First-principles data

crystal; symmetry; system; functional; PBEsol energy relative to the mixture of competing phases [meV/atom]
ordered Mg0.6Hg0.4Se; I-4m2, tetragonal; compare: mixture; PBEsol against the same mixture relaxed again; 31
ZrTaN (zirconium tantalum nitride); P4/nmm, tetragonal; compare: mixture; PBEsol against the same mixture relaxed again; 28